r²SCAN+rVV10 gives rhombohedral Tl₃Np₃GeS₈ (space group R3̄m, rhombohedral) a net magnetic moment μ of 0.67 μB per atom. SOGGA gives monoclinic Na₂CoSnO₄ (space group P2/m, monoclinic) a net magnetic moment μ of 0.38 μB per atom.